DFT results

Cs4Sb2O5 [Cm], holes in the valence band | r2SCAN with spin–orbit coupling | thermopower S with 1e+18 carriers/cm³ at 900 K 750 μV K⁻¹ | thermopower S with 1e+19 carriers/cm³ at 900 K 551 μV K⁻¹ | thermopower S with 1e+20 carriers/cm³ at 900 K 352 μV K⁻¹ | thermopower S with 1e+21 carriers/cm³ at 900 K 147 μV K⁻¹
BaIn2Se2S2 [Cccm], holes | r2SCAN with spin–orbit coupling | thermopower S with 1e+18 carriers/cm³ at 900 K 697 μV K⁻¹ | thermopower S with 1e+19 carriers/cm³ at 900 K 500 μV K⁻¹ | thermopower S with 1e+20 carriers/cm³ at 900 K 306 μV K⁻¹ | thermopower S with 1e+21 carriers/cm³ at 900 K 134 μV K⁻¹
NaBaSbS3 [P21/c], holes in the valence band | r2SCAN with spin–orbit coupling | thermopower S with 1e+18 carriers/cm³ at 900 K 692 μV K⁻¹ | thermopower S with 1e+19 carriers/cm³ at 900 K 494 μV K⁻¹ | thermopower S with 1e+20 carriers/cm³ at 900 K 298 μV K⁻¹ | thermopower S with 1e+21 carriers/cm³ at 900 K 116 μV K⁻¹
monoclinic Li2SO4, electrons in the conduction band | r2SCAN with spin–orbit coupling | thermopower S with 1e+18 carriers/cm³ at 900 K -578 μV K⁻¹ | thermopower S with 1e+19 carriers/cm³ at 900 K -381 μV K⁻¹ | thermopower S with 1e+20 carriers/cm³ at 900 K -193 μV K⁻¹
hexagonal ZrO [P-62m], holes | r2SCAN with spin–orbit coupling (remark: The undoped crystal's own electrons and holes change the coefficient by 10 μV/K or more up to 10²⁰ per cm³ at 300 K, up to 10²¹ at 600 K and up to 10²¹ at 900 K, and the second set's often at heavier doping and lower temperature too. Those values hang on the overlap, and on giving electrons and holes the same relaxation time. r2SCAN can close a real gap. HSE06 gives these bands no gap) | thermopower S with 1e+18 carriers/cm³ at 900 K 2 μV K⁻¹ | thermopower S with 1e+19 carriers/cm³ at 900 K 4 μV K⁻¹ | thermopower S with 1e+20 carriers/cm³ at 900 K 25 μV K⁻¹ | thermopower S with 1e+21 carriers/cm³ at 900 K 67 μV K⁻¹
K2Sn(NH2)6 [R-3], electrons in the conduction band | HSE06 with spin–orbit coupling | thermopower S with 1e+18 carriers/cm³ at 900 K -536 μV K⁻¹ | thermopower S with 1e+19 carriers/cm³ at 900 K -339 μV K⁻¹ | thermopower S with 1e+20 carriers/cm³ at 900 K -157 μV K⁻¹
BaSrMgP2 [Cmc21], electrons in the conduction band | r2SCAN with spin–orbit coupling | thermopower S with 1e+18 carriers/cm³ at 900 K -640 μV K⁻¹ | thermopower S with 1e+19 carriers/cm³ at 900 K -444 μV K⁻¹ | thermopower S with 1e+20 carriers/cm³ at 900 K -259 μV K⁻¹ | thermopower S with 1e+21 carriers/cm³ at 900 K -116 μV K⁻¹
Sr3MgPdO6 [R-3c], holes in the valence band | r2SCAN with spin–orbit coupling | thermopower S with 1e+18 carriers/cm³ at 900 K 822 μV K⁻¹ | thermopower S with 1e+19 carriers/cm³ at 900 K 623 μV K⁻¹ | thermopower S with 1e+20 carriers/cm³ at 900 K 425 μV K⁻¹ | thermopower S with 1e+21 carriers/cm³ at 900 K 228 μV K⁻¹
Ca(OH)2 [C2/c], holes in the valence band | r2SCAN with spin–orbit coupling | thermopower S with 1e+18 carriers/cm³ at 900 K 848 μV K⁻¹ | thermopower S with 1e+19 carriers/cm³ at 900 K 650 μV K⁻¹ | thermopower S with 1e+20 carriers/cm³ at 900 K 452 μV K⁻¹ | thermopower S with 1e+21 carriers/cm³ at 900 K 258 μV K⁻¹
tetragonal TlS [I4/mcm], electrons | HSE06 with spin–orbit coupling | thermopower S with 1e+18 carriers/cm³ at 900 K -627 μV K⁻¹ | thermopower S with 1e+19 carriers/cm³ at 900 K -442 μV K⁻¹ | thermopower S with 1e+20 carriers/cm³ at 900 K -254 μV K⁻¹ | thermopower S with 1e+21 carriers/cm³ at 900 K -110 μV K⁻¹
CsAu(NH3) [C2/c], holes | HSE06 with spin–orbit coupling | thermopower S with 1e+18 carriers/cm³ at 900 K 558 μV K⁻¹ | thermopower S with 1e+19 carriers/cm³ at 900 K 408 μV K⁻¹ | thermopower S with 1e+20 carriers/cm³ at 900 K 213 μV K⁻¹ | thermopower S with 1e+21 carriers/cm³ at 900 K 60 μV K⁻¹
AgMg2GaS4 [I-42m], holes in the valence band | HSE06 with spin–orbit coupling | thermopower S with 1e+18 carriers/cm³ at 900 K 845 μV K⁻¹ | thermopower S with 1e+19 carriers/cm³ at 900 K 647 μV K⁻¹ | thermopower S with 1e+20 carriers/cm³ at 900 K 448 μV K⁻¹ | thermopower S with 1e+21 carriers/cm³ at 900 K 251 μV K⁻¹